DFT results

We ran optPBE-vdW on ZrRuFeSi (space group F-43m) and found that its frequency of the lowest Γ-point optical mode (negative values denote imaginary frequencies) is 221.3 cm^-1. When CsLiZnO2 (space group I-4m2) is calculated with PBEsol, the frequency of the lowest Γ-point optical mode (negative values denote imaginary frequencies) is 47.82 cm^-1, the orientationally averaged electronic relative permittivity ε_r,∞ is 3.949, the directionally averaged long-wavelength refractive index is 1.987 and the birefringence Δn (n_e − n_o) is -0.041. When AlGa3P4 (space group P3m1) (+1.8% shear deformation between [0001] and [1-100]) is calculated with GFN1-xTB (tight binding), the frequency of the lowest Γ-point optical mode (negative values denote imaginary frequencies) is 58.90 cm^-1. When Sr2CaMoO6 (space group C2/m) is calculated with PBEsol, the frequency of the lowest Γ-point optical mode (negative values denote imaginary frequencies) is 62.64 cm^-1, the orientationally averaged electronic relative permittivity ε_r,∞ is 4.750 and the directionally averaged long-wavelength refractive index is 2.179.